Computed values

r2SCAN predicts that tetragonal BaYTe2H (P4/mmm) has a cell volume V of 156.9 Å³, a number of atoms in the cell of 5 and a volume per atom of 31.38 Å³.
r2SCAN predicts that monoclinic magnesium protactinium sulfide MgPa8S17 (C2/m) has a cell volume of 1179 Å³ and a number of atoms in the cell of 52.
PBEsol gives orthorhombic barium gallium germanide Ba3Ga2Ge2 (Immm) a unit-cell volume (14 atoms) of 424.5 Å³ and a volume per atom of 30.32 Å³.
PBE predicts that tetragonal calcium titanium nitride CaTiN2 (I-42d) has a volume of the conventional unit cell of 234.1 Å³, a number of atoms in the cell of 16 and a volume per atom of 14.63 Å³.
HSE06 predicts that ZrInSn2 (P4/mmm) has a volume of the conventional unit cell (Z = 1) of 93.23 Å³.
PBE+D3 gives Janus SnSSe (P3m1) a cell volume V (Z = 1) of 74.93 Å³ and a volume per atom of 24.98 Å³.
MACE-MPA-0 (machine-learned potential) predicts that Mg2CdZn3O6 (P31m) has a cell volume (12 atoms) of 155.6 Å³ and a volume per atom of 12.96 Å³.
HSE06 predicts that rhombohedral Th2CN (R-3m) has a volume of the unit cell (hexagonal axes, Z = 3) of 217.9 Å³.